Calculated properties

Calculations on Br2FPZn3 (Pm) with r2SCAN+rVV10 yield an electrons per atom (filled shells, F 2p) of 5.8 and a band centre from the valence band top (filled shells, F 2p) of -5.00 eV.
Calculations on Cs3I8Rb3V (R-3m) with r2SCAN+U+rVV10 yield an electrons per atom (filled shells, I 5p) of 5.7 and a band centre from the valence band top (filled shells, I 5p) of -1.56 eV.
With r2SCAN, we obtain for AuBaMg11 (C2/m) an electrons per atom (filled shells, Ba 5p) of 6.0, a band centre from the Fermi level (filled shells, Ba 5p) of -13.65 eV, an electrons per atom (filled shells, Au 5d) of 9.8 and a band centre from the Fermi level (filled shells, Au 5d) of -4.88 eV.
With r2SCAN+rVV10, we obtain for Bi2Er6Mn (P-62m) an electrons per atom (filled shells, Bi 6p) of 3.8 and a band centre from the Fermi level (filled shells, Bi 6p) of -3.29 eV.
With r2SCAN, we obtain for kesterite Cu2ZnGeS4 (I-4) an electrons per atom (filled shells, Cu 3d) of 9.8, a band centre from the valence band top (filled shells, Cu 3d) of -1.88 eV, an electrons per atom (filled shells, Zn 3d) of 10, a band centre from the valence band top (filled shells, Zn 3d) of -7.39 eV, an electrons per atom (filled shells, Ge 4s) of 1.3 and a band centre from the valence band top (filled shells, Ge 4s) of -10.94 eV.
Calculations on Br6GaK2Y (R3) with r2SCAN+rVV10 yield an electrons per atom (filled shells, K 3p) of 6.0, a band centre from the valence band top (filled shells, K 3p) of -12.84 eV, an electrons per atom (filled shells, Y 4d) of 1.7, an electrons per atom (filled shells, Ga 4s) of 1.9, a band centre from the valence band top (filled shells, Ga 4s) of -2.82 eV and an electrons per atom (filled shells, Ga 4p) of 0.9.
Calculations on C12H17Cl2N2O3Re (P1) with r2SCAN+rVV10 yield an electrons per atom (filled shells, N 2p) of 3.4, a band centre from the valence band top (filled shells, N 2p) of -6.34 eV, an electrons per atom (filled shells, H 1s) of 0.6, a band centre from the valence band top (filled shells, H 1s) of -5.63 eV, an electrons per atom (filled shells, Re 5d) of 4.7 and a band centre from the valence band top (filled shells, Re 5d) of -3.90 eV.
With r2SCAN+rVV10, we obtain for C15H12BrFN2O4 (P1) an electrons per atom (filled shells, N 2p) of 1.9, a band centre from the valence band top (filled shells, N 2p) of -7.71 eV, an electrons per atom (filled shells, Br 4p) of 5.0, a band centre from the valence band top (filled shells, Br 4p) of -1.75 eV, an electrons per atom (filled shells, F 2p) of 5.2 and a band centre from the valence band top (filled shells, F 2p) of -5.67 eV.
Calculations on Sr2ScPt4Ge3 (P-4m2) with r2SCAN yield an electrons per atom (filled shells, Sc 3d) of 1.8, a band centre from the Fermi level (filled shells, Sc 3d) of -2.65 eV, an electrons per atom (filled shells, Pt 5d) of 9.1, a band centre from the Fermi level (filled shells, Pt 5d) of -3.71 eV, an electrons per atom (filled shells, Ge 4s) of 1.5 and a band centre from the Fermi level (filled shells, Ge 4s) of -9.13 eV.
Calculations on FeTi2O5 (C2/c) with r2SCAN+U yield an electrons per atom (filled shells, Fe 3d) of 6.1, a band centre from the valence band top (filled shells, Fe 3d) of -3.55 eV, an electrons per atom (filled shells, Ti 3d) of 1.9, a band centre from the valence band top (filled shells, Ti 3d) of -4.99 eV, an electrons per atom (filled shells, O 2p) of 5.0 and a band centre from the valence band top (filled shells, O 2p) of -4.30 eV.
Calculations on Fe4MgRh5 (P4/mmm) with r2SCAN yield an electrons per atom (filled shells, Fe 3d) of 6.4, a band centre from the Fermi level (filled shells, Fe 3d) of -4.10 eV, an electrons per atom (filled shells, Rh 4d) of 8.5 and a band centre from the Fermi level (filled shells, Rh 4d) of -3.08 eV.
With r2SCAN+rVV10, we obtain for Cl3Cs2FH2 (Fmm2) an electrons per atom (filled shells, Cs 5p) of 6.0, a band centre from the valence band top (filled shells, Cs 5p) of -6.17 eV, an electrons per atom (filled shells, H 1s) of 0.4, a band centre from the valence band top (filled shells, H 1s) of -5.46 eV, an electrons per atom (filled shells, Cl 3p) of 5.6 and a band centre from the valence band top (filled shells, Cl 3p) of -1.01 eV.
Calculations on AgCl6Co2Cs (C2/c) with r2SCAN+U+rVV10 yield an electrons per atom (filled shells, Cs 5p) of 6.0, a band centre from the valence band top (filled shells, Cs 5p) of -7.02 eV, an electrons per atom (filled shells, Ag 4d) of 9.9, a band centre from the valence band top (filled shells, Ag 4d) of -1.63 eV, an electrons per atom (filled shells, Co 3d) of 7.2 and a band centre from the valence band top (filled shells, Co 3d) of -3.72 eV.
Calculations on AgAl3F12K2 (R-3m) with r2SCAN yield an electrons per atom (filled shells, K 3p) of 6.0, a band centre from the valence band top (filled shells, K 3p) of -12.08 eV, an electrons per atom (filled shells, Ag 4d) of 10, a band centre from the valence band top (filled shells, Ag 4d) of -0.54 eV, an electrons per atom (filled shells, Al 3p) of 0.5 and a band centre from the valence band top (filled shells, Al 3p) of -6.11 eV.
With r2SCAN, we obtain for Sc3SnZr (P21/m) an electrons per atom (filled shells, Sc 3d) of 1.9, a band centre from the Fermi level (filled shells, Sc 3d) of -1.21 eV, an electrons per atom (filled shells, Zr 4d) of 3.2, a band centre from the Fermi level (filled shells, Zr 4d) of -1.20 eV, an electrons per atom (filled shells, Sn 5s) of 1.4 and a band centre from the Fermi level (filled shells, Sn 5s) of -7.93 eV.
With r2SCAN, we obtain for Bi2CrSc6 (P-62m) an electrons per atom (filled shells, Bi 6p) of 4.1 and a band centre from the Fermi level (filled shells, Bi 6p) of -3.11 eV.
With r2SCAN, we obtain for As3Rh4SbSr2 (P-4m2) an electrons per atom (filled shells, Rh 4d) of 8.5, a band centre from the Fermi level (filled shells, Rh 4d) of -2.72 eV, an electrons per atom (filled shells, Sb 5s) of 1.6, a band centre from the Fermi level (filled shells, Sb 5s) of -10.10 eV, an electrons per atom (filled shells, Sb 5p) of 3.4 and a band centre from the Fermi level (filled shells, Sb 5p) of -3.95 eV.
Calculations on Ta2WMn (Fm-3m) with r2SCAN yield an electrons per atom (filled shells, Ta 5d) of 4.0, a band centre from the Fermi level (filled shells, Ta 5d) of -2.34 eV, an electrons per atom (filled shells, W 5d) of 5.2, a band centre from the Fermi level (filled shells, W 5d) of -2.14 eV, an electrons per atom (filled shells, Mn 3d) of 5.9 and a band centre from the Fermi level (filled shells, Mn 3d) of -1.60 eV.
Calculations on F6Fr2InRb (Fm-3m) with r2SCAN yield an electrons per atom (filled shells, Rb 4p) of 6.0, a band centre from the valence band top (filled shells, Rb 4p) of -6.66 eV, an electrons per atom (filled shells, In 5s) of 0.4, a band centre from the valence band top (filled shells, In 5s) of -3.31 eV, an electrons per atom (filled shells, In 5p) of 0.6 and a band centre from the valence band top (filled shells, In 5p) of -2.07 eV.
With r2SCAN, we obtain for Al3CsF12Rb2 (R-3m) an electrons per atom (filled shells, F 2p) of 5.7 and a band centre from the valence band top (filled shells, F 2p) of -1.91 eV.
Calculations on AlPt2Sr2 (Fdd2) with r2SCAN yield an electrons per atom (filled shells, Pt 5d) of 9.3, a band centre from the Fermi level (filled shells, Pt 5d) of -3.25 eV, an electrons per atom (filled shells, Al 3p) of 2.6 and a band centre from the Fermi level (filled shells, Al 3p) of -2.70 eV.
Calculations on Co6Si4Zr (P-6m2) with r2SCAN yield an electrons per atom (filled shells, Zr 4d) of 3.1, a band centre from the Fermi level (filled shells, Zr 4d) of -2.89 eV, an electrons per atom (filled shells, Co 3d) of 8.0, a band centre from the Fermi level (filled shells, Co 3d) of -2.09 eV, an electrons per atom (filled shells, Si 3p) of 3.0 and a band centre from the Fermi level (filled shells, Si 3p) of -4.45 eV.
With r2SCAN, we obtain for NiRh5Zn6 (Immm) an electrons per atom (filled shells, Ni 3d) of 9.0, a band centre from the Fermi level (filled shells, Ni 3d) of -1.28 eV, an electrons per atom (filled shells, Rh 4d) of 8.7, a band centre from the Fermi level (filled shells, Rh 4d) of -2.00 eV, an electrons per atom (filled shells, Zn 3d) of 10 and a band centre from the Fermi level (filled shells, Zn 3d) of -6.79 eV.
Calculations on RhSb3Zr5 (P63/mcm) with r2SCAN yield an electrons per atom (filled shells, Sb 5p) of 3.6 and a band centre from the Fermi level (filled shells, Sb 5p) of -3.71 eV.